Computed values

crystal; space group; theory; result
monoclinic La2Zn2Ga; C2/m; r2SCAN meta-GGA; "cell volume V (20 atoms) 489.4 Å³; volume per atom 24.47 Å³"
CrRh4Zn3; P4/mmm; r2SCAN meta-GGA; "conventional cell volume 106.6 Å³; number of atoms in the cell 8"
rhombohedral CaUO4; R-3m; PBEsol+U; volume of the unit cell (hexagonal axes, 18 atoms) 225.0 Å³
cubic Tc2FeGe; Fm-3m; DFT (PBE); "unit-cell volume (Z = 4) 217.6 Å³; volume per atom 13.60 Å³"
monoclinic Li2BeSiO4; P21/c; r2SCAN meta-GGA; "unit-cell volume (Z = 4) 284.8 Å³; volume per atom 8.900 Å³"
rocksalt SrTe; Fm-3m; DFT (PBE); unit cell volume (8 atoms) 301.4 Å³
tetragonal Y3PdMg2; P4/mmm; DFT (PBEsol); "volume of the conventional unit cell 145.7 Å³; number of formula units Z 1"
triclinic Y16NiRu15O48; P-1; r2SCAN meta-GGA; unit-cell volume (80 atoms) 912.8 Å³
orthorhombic AlZn; Pmma; DFT (PBEsol); "cell volume V 61.85 Å³; number of formula units Z 2"
hexagonal BaCuSi; P63/mmc; HSE06 hybrid DFT; "cell volume 153.5 Å³; number of atoms in the cell 6"
trigonal K2PdF6; P-3m1; r2SCAN meta-GGA; "unit cell volume 130.2 Å³; number of atoms in the cell 9"
BiMnO3; C2/c; DFT-LDA; "unit cell volume 453.6 Å³; number of atoms in the cell 40"
rhombohedral BaIn2Sb2; R-3m; r²SCAN+rVV10; "volume of the unit cell (hexagonal axes) 529.7 Å³; number of formula units Z 3"
rocksalt ScSb; -; PET-MAD-S 1.6 (machine-learned potential); "unit-cell volume 204.8 Å³; number of formula units Z 4"
orthorhombic TaMnSi; Pnma; DFT (PBE); "volume of the unit cell 167.6 Å³; number of formula units Z 4"
tetragonal CsTi2P2; I4/mmm; PET-OMat-S (machine-learned potential); "volume of the conventional unit cell (Z = 2) 271.1 Å³; volume per atom 27.11 Å³"
orthorhombic Ti2RuO5; Pmn21; r²SCAN+U; "unit-cell volume (Z = 10) 852.0 Å³; volume per atom 10.65 Å³"
monoclinic Y2Sc2Se3S; Pm; HSE06 hybrid DFT; "unit cell volume 170.5 Å³; number of atoms in the cell 8"
orthorhombic ZrTi4N5; Immm; DFT (PBEsol); "unit cell volume 197.1 Å³; number of formula units Z 2"
cubic MgIrCuGa; F-43m; r2SCAN meta-GGA; "volume of the unit cell 224.2 Å³; number of formula units Z 4"
hexagonal Hf3Mn2AlC5; P63/mmc; DFT (PBE); "unit cell volume (Z = 2) 251.7 Å³; volume per atom 11.44 Å³"
8H-ZnS; P63mc; Stillinger-Weber (force field); unit cell volume (Z = 8) 316.0 Å³
tetragonal ZrRuN2; P4/mmm; DFT (PBE); "volume of the unit cell (4 atoms) 44.43 Å³; volume per atom 11.11 Å³"
hexagonal CaTiB4; P6/mmm; DFT (PBE); "volume of the unit cell 61.26 Å³; number of atoms in the cell 6; volume per atom 10.21 Å³"